Calculated properties

2H-NbSe₂
functional: r²SCAN+rVV10
S11 + S12 at 0 K: 5.16 1/TPa
elastic compliance S13 at 0 K: -1.38 1/TPa
elastic compliance S33 at 0 K: 26.0 1/TPa

columbite CaNb₂O₆
functional: DFT (r2SCAN)
elastic compliance S11 at 0 K: 7.10 1/TPa
elastic compliance S22 at 0 K: 11.0 1/TPa
elastic compliance S33 at 0 K: 6.10 1/TPa
elastic compliance S12 at 0 K: -2.36 1/TPa
elastic compliance S13 at 0 K: -2.68 1/TPa
elastic compliance S23 at 0 K: -1.91 1/TPa